Calculated properties

DFT (r2SCAN) gives MnPd4Au4 (I4/mmm) a unscreened plasma energy of free electrons of 6.00 eV, a least unscreened plasma energy over polarisations of 5.67 eV, a lowest plasmon of 23.12 eV, a plasmonic quality −ε1/ε2 at 633 nm of 0.31, a sunlight absorbed by an opaque piece of 36 % and a daylight through a 10 nm film of 27 %. DFT (r2SCAN) gives Al4Ru5Hf (P4/mmm, no. 123) a unscreened plasma energy of free electrons of 5.79 eV, a least unscreened plasma energy over polarisations of 4.37 eV, a lowest plasmon of 22.78 eV, a sunlight absorbed by an opaque piece of 41 %, a daylight through a 10 nm film of 40 % and a width of hyperbolic range of 0.00 eV. DFT (r2SCAN) predicts that HfTaNb6 (Amm2) has a unscreened plasma energy of free electrons of 5.99 eV, a least unscreened plasma energy over polarisations of 5.59 eV, a lowest plasmon of 10.74 eV, a plasmonic quality −ε1/ε2 at 633 nm of 0.52, a sunlight absorbed by an opaque piece of 31 % and a daylight through a 10 nm film of 30 %. DFT (r2SCAN) predicts that Ba2Pt4CuGe3 (P-4m2) has a unscreened plasma energy of free electrons of 4.33 eV, a least unscreened plasma energy over polarisations of 3.12 eV, a lowest plasmon of 12.50 eV, a plasmonic quality −ε1/ε2 at 633 nm of 0.23, a sunlight absorbed by an opaque piece of 42 % and a daylight through a 10 nm film of 36 %. DFT (r2SCAN) predicts that PtCaSi (P2_13, no. 198) has a unscreened plasma energy of free electrons of 2.86 eV, a lowest plasmon of 13.36 eV, a sunlight absorbed by an opaque piece of 47 %, a daylight through a 10 nm film of 25 % and a mean interband ε2 from 800 to 2500 nm of 25. DFT (r2SCAN) predicts that Al3AuBa2 (Fmmm, no. 69) has a unscreened plasma energy of free electrons of 3.69 eV, a least unscreened plasma energy over polarisations of 1.86 eV, a lowest plasmon of 9.29 eV, a plasmonic quality −ε1/ε2 at 633 nm of 0.72, a sunlight absorbed by an opaque piece of 44 % and a daylight through a 10 nm film of 54 %. DFT (r2SCAN) predicts that Pt3Tm (Pm-3m, no. 221) has a unscreened plasma energy of free electrons of 5.08 eV, a lowest plasmon of 13.58 eV, a sunlight absorbed by an opaque piece of 45 %, a daylight through a 10 nm film of 15 % and a mean interband ε2 from 800 to 2500 nm of 17. DFT (r2SCAN) gives AlIn2Y3 (Cmmm, no. 65) a unscreened plasma energy of free electrons of 3.64 eV, a least unscreened plasma energy over polarisations of 3.40 eV, a lowest plasmon of 12.74 eV, a plasmonic quality −ε1/ε2 at 633 nm of 0.14, a sunlight absorbed by an opaque piece of 40 % and a daylight through a 10 nm film of 18 %. DFT (r2SCAN) predicts that Ir2PbO6 (P-31m, no. 162) has a unscreened plasma energy of free electrons of 2.05 eV, a least unscreened plasma energy over polarisations of 1.89 eV, a lowest plasmon of 10.39 eV, a sunlight absorbed by an opaque piece of 62 %, a daylight through a 10 nm film of 72 % and a width of hyperbolic range of 0.20 eV. DFT (r2SCAN) predicts that AlCoZr (Pnma, no. 62) has a unscreened plasma energy of free electrons of 3.16 eV, a least unscreened plasma energy over polarisations of 2.56 eV, a lowest plasmon of 17.12 eV, a plasmonic quality −ε1/ε2 at 633 nm of 0.04, a sunlight absorbed by an opaque piece of 40 % and a daylight through a 10 nm film of 19 %. DFT (r2SCAN) gives RhMn3Ti4 (Pmmm, no. 47) a unscreened plasma energy of free electrons of 4.34 eV, a least unscreened plasma energy over polarisations of 4.03 eV, a lowest plasmon of 10.09 eV, a sunlight absorbed by an opaque piece of 42 %, a daylight through a 10 nm film of 21 % and a width of hyperbolic range of 0.00 eV. DFT (r2SCAN) gives CuPd2Mn (I4/mmm, no. 139) a unscreened plasma energy of free electrons of 5.11 eV, a least unscreened plasma energy over polarisations of 4.99 eV, a plasmonic quality −ε1/ε2 at 633 nm of 0.02, a sunlight absorbed by an opaque piece of 39 %, a daylight through a 10 nm film of 15 % and a width of hyperbolic range of 0.00 eV. DFT (r2SCAN) predicts that LaPdSi2 (Cmcm) has a unscreened plasma energy of free electrons of 4.47 eV, a least unscreened plasma energy over polarisations of 3.42 eV, a lowest plasmon of 15.11 eV, a plasmonic quality −ε1/ε2 at 633 nm of 0.07, a sunlight absorbed by an opaque piece of 44 % and a daylight through a 10 nm film of 30 %. DFT (r2SCAN) predicts that GaY8P3Se4 (R-3m, no. 166) has a unscreened plasma energy of free electrons of 3.37 eV, a least unscreened plasma energy over polarisations of 3.17 eV, a lowest plasmon of 16.50 eV, a sunlight absorbed by an opaque piece of 63 %, a daylight through a 10 nm film of 63 % and a width of hyperbolic range of 0.00 eV. DFT (r2SCAN) gives RuNiSi (Pnma, no. 62) a unscreened plasma energy of free electrons of 2.47 eV, a least unscreened plasma energy over polarisations of 2.42 eV, a lowest plasmon of 22.95 eV, a sunlight absorbed by an opaque piece of 46 %, a daylight through a 10 nm film of 22 % and a width of hyperbolic range of 0.00 eV. DFT (r2SCAN) gives LaY3Al8 (R3m) a unscreened plasma energy of free electrons of 3.12 eV, a least unscreened plasma energy over polarisations of 2.97 eV, a lowest plasmon of 14.07 eV, a plasmonic quality −ε1/ε2 at 633 nm of 0.07, a sunlight absorbed by an opaque piece of 40 % and a daylight through a 10 nm film of 16 %. DFT (r2SCAN) gives ZnRhV (P4/nmm, no. 129) a unscreened plasma energy of free electrons of 2.69 eV, a least unscreened plasma energy over polarisations of 1.39 eV, a lowest plasmon of 12.16 eV, a sunlight absorbed by an opaque piece of 38 %, a daylight through a 10 nm film of 13 % and a width of hyperbolic range of 0.00 eV. DFT (r2SCAN) gives InNbNi2 (Fm-3m, no. 225) a unscreened plasma energy of free electrons of 3.79 eV, a lowest plasmon of 14.25 eV, a sunlight absorbed by an opaque piece of 48 %, a daylight through a 10 nm film of 22 % and a mean interband ε2 from 800 to 2500 nm of 25. DFT (r2SCAN) predicts that Ir4RhNi (P4/mmm, no. 123) has a unscreened plasma energy of free electrons of 8.05 eV, a least unscreened plasma energy over polarisations of 7.43 eV, a plasmonic quality −ε1/ε2 at 633 nm of 0.73, a sunlight absorbed by an opaque piece of 20 %, a daylight through a 10 nm film of 10 % and a width of hyperbolic range of 0.00 eV. DFT (r2SCAN) gives Zn3Ta3C (Fd-3m, no. 227) a unscreened plasma energy of free electrons of 1.81 eV, a lowest plasmon of 18.16 eV, a sunlight absorbed by an opaque piece of 46 %, a daylight through a 10 nm film of 24 % and a mean interband ε2 from 800 to 2500 nm of 39. DFT (r2SCAN) predicts that Ga2Cu5Mg (P4/mmm, no. 123) has a unscreened plasma energy of free electrons of 8.12 eV, a least unscreened plasma energy over polarisations of 7.73 eV, a lowest plasmon of 14.16 eV, a plasmonic quality −ε1/ε2 at 633 nm of 0.49, a sunlight absorbed by an opaque piece of 26 % and a daylight through a 10 nm film of 40 %. DFT (r2SCAN) predicts that CuLuSi (P6_3/mmc, no. 194) has a unscreened plasma energy of free electrons of 3.30 eV, a least unscreened plasma energy over polarisations of 2.57 eV, a lowest plasmon of 16.18 eV, a plasmonic quality −ε1/ε2 at 633 nm of 0.47, a sunlight absorbed by an opaque piece of 43 % and a daylight through a 10 nm film of 35 %. DFT (r2SCAN) predicts that Y2Mg2Ru (I4/mmm) has a unscreened plasma energy of free electrons of 4.50 eV, a least unscreened plasma energy over polarisations of 4.17 eV, a lowest plasmon of 11.89 eV, a plasmonic quality −ε1/ε2 at 633 nm of 0.32, a sunlight absorbed by an opaque piece of 39 % and a daylight through a 10 nm film of 24 %. DFT (r2SCAN) gives Ga4Ni3 (Ia-3d, no. 230) a unscreened plasma energy of free electrons of 3.50 eV, a lowest plasmon of 15.28 eV, a plasmonic quality −ε1/ε2 at 633 nm of 0.20, a sunlight absorbed by an opaque piece of 42 %, a daylight through a 10 nm film of 34 % and a mean interband ε2 from 800 to 2500 nm of 37.